* Mn4ZnSiC2 (P-6m2): DFT (r2SCAN) ΔE_hull 86 meV atom⁻¹, E_coh 4.38 eV atom⁻¹, D(E_F) 0.11 per eV per atom, Sommerfeld constant without mass enhancement 2.16 mJ/(mol K²), crystal density 6.41 g/cm^3
* trigonal Th2PCl2 (#164): r2SCAN+rVV10 ΔE_hull 0.0 meV atom⁻¹, E_coh 5.81 eV atom⁻¹, D(E_F) 0.34 per eV per atom, Sommerfeld constant without mass enhancement 4.00 mJ/(mol K²), crystal density 6.99 g/cm^3, ΔE_f with SOC -2.026 eV atom⁻¹
* monoclinic La2Cu3Zn2 (#12): DFT (r2SCAN) ΔE_hull 55 meV atom⁻¹, E_coh 3.43 eV atom⁻¹, D(E_F) 0.70 per eV per atom, Sommerfeld constant without mass enhancement 11.48 mJ/(mol K²), crystal density 6.86 g/cm^3
* orthorhombic La6ZnGa5 (#71): DFT (r2SCAN) ΔE_hull 56 meV atom⁻¹, E_coh 3.85 eV atom⁻¹, D(E_F) 0.71 per eV per atom, Sommerfeld constant without mass enhancement 19.9 mJ/(mol K²), crystal density 6.43 g/cm^3
* tetragonal CaRh2Ge2 (#129): DFT (r2SCAN) ΔE_hull 75 meV atom⁻¹, E_coh 4.94 eV atom⁻¹, D(E_F) 0.43 per eV per atom, Sommerfeld constant without mass enhancement 5.10 mJ/(mol K²), crystal density 7.29 g/cm^3
* Cu2Te3 (C2/m): r2SCAN+rVV10 ΔE_hull 54 meV atom⁻¹, E_coh 3.16 eV atom⁻¹, D(E_F) 0.38 per eV per atom, Sommerfeld constant without mass enhancement 4.45 mJ/(mol K²), crystal density 7.39 g/cm^3, ΔE_f with SOC 0.002 eV atom⁻¹
* orthorhombic Y2PtZn3 (#25): DFT (r2SCAN) ΔE_hull 36 meV atom⁻¹, E_coh 3.77 eV atom⁻¹, D(E_F) 0.55 per eV per atom, Sommerfeld constant without mass enhancement 7.86 mJ/(mol K²), crystal density 7.88 g/cm^3, ΔE_f with SOC -0.703 eV atom⁻¹
* orthorhombic NbRh2 (#62): DFT (r2SCAN) ΔE_hull 9 meV atom⁻¹, E_coh 6.30 eV atom⁻¹, D(E_F) 0.68 per eV per atom, Sommerfeld constant without mass enhancement 4.80 mJ/(mol K²), crystal density 11.01 g/cm^3
* monoclinic VB3 (#12): DFT (r2SCAN) ΔE_hull 35 meV atom⁻¹, E_coh 6.36 eV atom⁻¹, D(E_F) 0.18 per eV per atom, Sommerfeld constant without mass enhancement 1.68 mJ/(mol K²), crystal density 4.49 g/cm^3
* orthorhombic La2RhGe3 (#25): DFT (r2SCAN) ΔE_hull 48 meV atom⁻¹, E_coh 5.08 eV atom⁻¹, D(E_F) 0.39 per eV per atom, Sommerfeld constant without mass enhancement 5.58 mJ/(mol K²), crystal density 7.19 g/cm^3
* hexagonal MnAl5 (#189): DFT (r2SCAN) ΔE_hull 62 meV atom⁻¹, E_coh 3.62 eV atom⁻¹, D(E_F) 0.41 per eV per atom, Sommerfeld constant without mass enhancement 5.76 mJ/(mol K²), crystal density 3.53 g/cm^3
* monoclinic V4W5Mo4 (#12): DFT (r2SCAN) ΔE_hull 29 meV atom⁻¹, E_coh 6.32 eV atom⁻¹, D(E_F) 0.46 per eV per atom, Sommerfeld constant without mass enhancement 14.2 mJ/(mol K²), crystal density 12.83 g/cm^3, ΔE_f with SOC -0.075 eV atom⁻¹
* monoclinic Ce2NdTb3N6 (#12): DFT (r2SCAN) ΔE_hull 10 meV atom⁻¹, D(E_F) 0.34 per eV per atom, Sommerfeld constant without mass enhancement 9.6 mJ/(mol K²), crystal density 8.67 g/cm^3, net magnetization M excluding the 4f moments of neodymium and terbium 0.00 μB per formula unit
* monoclinic Ni6CuAl3 (#11): DFT (r2SCAN) ΔE_hull 51 meV atom⁻¹, E_coh 4.67 eV atom⁻¹, D(E_F) 0.52 per eV per atom, Sommerfeld constant without mass enhancement 12.4 mJ/(mol K²), crystal density 7.32 g/cm^3
* V7Ni (I4/mmm): DFT (r2SCAN) ΔE_hull 22 meV atom⁻¹, E_coh 4.73 eV atom⁻¹, D(E_F) 0.85 per eV per atom, Sommerfeld constant without mass enhancement 16.08 mJ/(mol K²), crystal density 6.72 g/cm^3
* tetragonal NiPdPtAl (#119): DFT (r2SCAN) ΔE_hull 66 meV atom⁻¹, E_coh 5.11 eV atom⁻¹, D(E_F) 0.54 per eV per atom, Sommerfeld constant without mass enhancement 5.12 mJ/(mol K²), crystal density 11.91 g/cm^3, ΔE_f with SOC -0.596 eV atom⁻¹